## MgPt3O6 in Cmmm, Pt vacancy, site 2b at 0.5 0 0
HSE06 results
remark: further charges may be stable
acceptor ionization energy (0/1-): 0.06 eV
(0/1-) defect level below the bottom of the conduction band: 1.28 eV
(1-/2-) defect level above the top of the valence band: 0.23 eV
(1-/2-) defect level below the bottom of the conduction band: 1.10 eV

## 2H-molybdenum diselenide in P6₃/mmc, No. 194, fluorine replacing selenium
r2SCAN+rVV10 with HSE06 band edges results
emission linewidth at 300 K for hole capture by the 0 charge state: 0.34 eV

## BaCa2CdCl8 in P2/m
r2SCAN+rVV10 results
formation energy from the elements: -2.5 eV atom⁻¹

## pentlandite nonacobalt octasulfide
r²SCAN results
bulk modulus B: 116 GPa

## Rb₄MgH₆ in P4/mnc, No. 128
r2SCAN shifted to the HSE06 gap results
threshold energy for direct absorption of 1 per micrometer: 3.70 eV
computed onset energy in excess of the band gap E_g: 0.59 eV
threshold energy for direct absorption of 10 per micrometer: 4.61 eV
linear absorption coefficient (direct transitions, 589 nm): 0.00 per μm
ideal solar cell efficiency for a 0.5 μm thick absorber with direct absorption only: 0.7 %

## TeS₂O₈ in C2/c, No. 15
r2SCAN+rVV10 results
formation energy from the elements: -1.2 eV atom⁻¹

## ordered PdIn₀.₇₅Al₀.₂₅ in P4/mmm, No. 123
r²SCAN results
hyperbolic bandwidth: 0.00 eV
mean interband ε″ (800–2500 nm): 8.2

## ferric selenite (Fe₂(SeO₃)₃) in P6₃/m, No. 176
r2SCAN+U results
elastic tensor component C11: 42.5 GPa
elastic tensor component C12: 21.2 GPa
elastic tensor component C13: 13.6 GPa
elastic tensor component C33: 116 GPa
elastic tensor component C44: 21.4 GPa